Calculated properties

[SevenNet-l3i5 (machine-learned potential)] W2Mo2Ge3Si5 [#99]: softest optical mode frequency at q = 0 (negative if unstable) = 70.68 cm^-1
[DFT (LDA)] ZrTiTe4 [P2/m]: softest optical mode frequency at q = 0 (negative if unstable) = 83.76 cm^-1
[PET-OMat-S (machine-learned potential)] TaMo5 [#65]: softest optical mode frequency at q = 0 (negative if unstable) = 152.7 cm^-1
[SevenNet-l3i5 (machine-learned potential)] Pd3Al7 [#229]: softest optical mode frequency at q = 0 (negative if unstable) = 52.45 cm^-1